Computed values

compound; symmetry; method; result
CsK2VBr8; P2/m; r²SCAN+rVV10; DOS(EF) 0.15 per eV per atom
BaSn3O4; P-62c, hexagonal; DFT (r2SCAN); "highest longitudinal piezoelectric constant e 0.16 C m⁻²; maximum longitudinal piezoelectric strain coefficient 7.6 pC/N; largest piezoelectric shear constant d 15.2 pC/N; magnitude of dh 0.0 pC/N; longitudinal piezoelectric g constant maximised over direction 70.4 mV m/N; max. thickness-mode k² 0.5 %"
Na2BiInCl6; R3; r²SCAN+rVV10; VB1–VB2 splitting 1.08 eV
hexagonal YGaO3; P63cm, hexagonal; DFT (r2SCAN); "hole effective mass in the ab plane 5.8 m_e; effective mass of holes in the c direction 2.3 m_e"
Zr3TiC2Ga2; P3m1; PET-MAD-S 1.6 (machine-learned potential); ΔHf -0.84 eV per atom
Pb2ZnNpO6; P21/c; r²SCAN+U; "shortest Np–O distance 2.03 Å; shortest Zn–O distance 2.10 Å; shortest Pb–O distance 2.47 Å"
SiO2 (100) (P41212)/BaTiO3 (11-20) (R3m) heterojunction; -; r²SCAN+rVV10 with HSE06 band edges; "valence band discontinuity ΔEv (positive if higher in SiO2) -1.58 eV; conduction band discontinuity ΔEc (positive if higher in SiO2) 2.31 eV"
NbCuZn; P21/m, monoclinic; DFT (r2SCAN); "average Bader volume of Nb 16.3 Å³; average Bader volume of Cu 13.3 Å³; average Bader volume of Zn 13.8 Å³"